SrYFe2O5 [P4/mmm] | PBEsol+DMFT | largest local d moment surviving at long times in the paramagnet: 4.117 μB | largest instantaneous d-shell magnetic moment: 4.180 μB
TiAuAl2 [P4/mmm] | PBEsol+DMFT | largest local d moment surviving at long times in the paramagnet: 0.166 μB | largest instantaneous d-shell magnetic moment: 1.668 μB | quasiparticle mass renormalization: 1.157
Fe4CoPd2Ni [I4/mmm] | PBEsol+DMFT | largest local d moment surviving at long times in the paramagnet: 2.382 μB | largest instantaneous d-shell magnetic moment: 2.674 μB
BaCu3O4 [Cmmm] | PBEsol+DMFT | largest local d moment surviving at long times in the paramagnet: 0.459 μB | largest instantaneous d-shell magnetic moment: 0.909 μB | quasiparticle mass renormalization: 3.131
KCoSe2 [R-3m] | PBEsol+DMFT | largest local d moment surviving at long times in the paramagnet: 0.016 μB | largest instantaneous d-shell magnetic moment: 1.299 μB
In4Co4BiSb3 [P-43m], uniaxial [110] strain of +2% | PBEsol+DMFT | largest local d moment surviving at long times in the paramagnet: 0.182 μB | largest instantaneous d-shell magnetic moment: 1.357 μB | quasiparticle mass renormalization: 1.312
Rh2CoAl3 [P4/mmm] | PBEsol+DMFT | largest local d moment surviving at long times in the paramagnet: 0.244 μB | largest instantaneous d-shell magnetic moment: 1.353 μB | quasiparticle mass renormalization: 1.411
VFe2Cu [I-4m2], on the lattice of VCuPd2 | PBEsol+DMFT | largest local d moment surviving at long times in the paramagnet: 2.023 μB | largest instantaneous d-shell magnetic moment: 2.484 μB
RbMnTe2 [I-4m2] | PBEsol+DMFT | largest local d moment surviving at long times in the paramagnet: 3.779 μB | largest instantaneous d-shell magnetic moment: 3.919 μB
Sc5FeTe6 [P-31m] | PBEsol+DMFT | largest local d moment surviving at long times in the paramagnet: 2.545 μB | largest instantaneous d-shell magnetic moment: 2.668 μB
PbRuO3 [P21/m], at 8 GPa | PBEsol+DMFT | largest local d moment surviving at long times in the paramagnet: 0.092 μB | largest instantaneous d-shell magnetic moment: 1.492 μB
GdFe2 [Fd-3m] | PBEsol+DMFT (remark: not the ground state) | largest local d moment surviving at long times in the paramagnet: 1.194 μB | largest instantaneous d-shell magnetic moment: 2.107 μB | quasiparticle mass renormalization: 2.610
Ta5Mo3 [P4/mmm] | PBEsol+DMFT | largest local d moment surviving at long times in the paramagnet: 0.085 μB | largest instantaneous d-shell magnetic moment: 1.718 μB | quasiparticle mass renormalization: 1.049
CoPd2 [I4/mmm] | PBEsol+DMFT | largest local d moment surviving at long times in the paramagnet: 1.887 μB | largest instantaneous d-shell magnetic moment: 1.998 μB
Sr2RhPtSi2 [P-4m2] | PBEsol+DMFT | largest local d moment surviving at long times in the paramagnet: 0.051 μB | largest instantaneous d-shell magnetic moment: 1.146 μB | quasiparticle mass renormalization: 1.015
La3Fe2Co6Ni [R-3m] | PBEsol+DMFT | largest local d moment surviving at long times in the paramagnet: 1.953 μB | largest instantaneous d-shell magnetic moment: 2.426 μB